Q: What does r2SCAN give for Cs2K2P2O7 in Cm, no. 8?
A: The cell volume V is 457.6 Å³ and the number of atoms in the cell is 26.

Q: What does MACE-MPA-0 (machine-learned potential) give for YZr2Ni in P4mm?
A: The cell volume V is 86.61 Å³ and the number of formula units Z is 1.

Task: estimate the LDA result for BeZnS2 in P-4m2, no. 115.
Answer: cell volume V (4 atoms) 64.42 Å³ and volume per atom 16.11 Å³

Q: What does SevenNet-l3i5 (machine-learned potential) give for BaAl2Ti2O8 in P-3?
A: The cell volume V is 219.9 Å³ and the number of atoms in the cell is 13.

Q: What does PET-OMat-S (machine-learned potential) give for gallium monophosphide in R-3m, no. 166?
A: The cell volume V (hexagonal axes) is 252.9 Å³ and the number of formula units Z is 6.

Q: What does SevenNet-0 (machine-learned potential) give for Cu2NF in P-4m2?
A: The cell volume V is 47.69 Å³ and the number of atoms in the cell is 4.

Task: estimate the PET-OMat-S (machine-learned potential) result for Tl2FeSe2 in Ibam (remark: not the ground state).
Answer: cell volume V (Z = 4) 588.0 Å³

Q: What does r2SCAN give for Li4ZnN2 in Immm, no. 71?
A: The cell volume V is 181.9 Å³ and the number of formula units Z is 2.